Calculated properties

DFT (r2SCAN) run on hexagonal BaAg4In6 (space group P-6m2) finished: interband ε2 (0.5 eV) = 135, interband ε2 (0.75 eV) = 92, interband ε2 (1 eV) = 63, interband ε2 (1.25 eV) = 43, interband ε2 (1.5 eV) = 32, interband ε2 (2 eV) = 23
DFT (r2SCAN) run on tetragonal Pd4Au3Zn (space group I4/mmm) finished: states at the Fermi level per eV per atom of its element (Pd 4d) = 0.60, states at the Fermi level per eV per atom of its element (Au 5d) = 0.18, states at the Fermi level per eV per atom of its element (Zn 3d) = 0.010
vdW-DF run on L12 NbRu3 (space group Pm-3m), -1.2% uniaxial strain along [110] finished: density of states within about 0.2 eV of the Fermi level = 1.133 states/eV per atom, mean Fermi velocity = 4.771 10⁵ m/s
Stillinger-Weber (force field) run on HgZnTe2 (space group P-4m2), -1.5% biaxial strain in the (001) plane finished: volume = 30.5 Å³/atom
r2SCAN with the gap of HSE06, with independent particles run on rhombohedral Ba2LuBiO6 (space group R-3) finished: film's extinction coefficient k at 193 nm = 0.03, film's refractive index n at 193 nm = 2.25
DFT-PBEsol run on Y2FeGa6 (space group Fm-3m), (111) surface, 9.9 Å film finished: density of states within about 0.2 eV of the Fermi level = 0.532 states/eV per atom, largest spin moment on one atom = 1.920 μB
DFT-PBEsol run on cubic LuWF6 (space group Fm-3m) (remark: without LO-TO splitting) finished: top optical phonon = 625 cm-1
r2SCAN+U run on monoclinic La2ZnNiO6 (space group C2/m) finished: volume = 11.5 Å³/atom
SG4 run on orthorhombic K3H2F (space group Immm), at 1.5 GPa finished: static permittivity = 6.5
rev-vdW-DF2 run on KSi2P3 (space group C2/c) finished: calculated least direct gap = 1.12 eV
DFT (LDA) run on cubic ScPb2TaO6 (remark: doubtful: it includes the strain energy of another functional's geometry) finished: energy of formation = -2.65 eV/atom
DFT (r2SCAN) run on cubic YAgGe (space group F-43m), at 300 K finished: frequency below which heat is carried (50%) = 32 cm-1, frequency below which heat is carried (90%) = 99 cm-1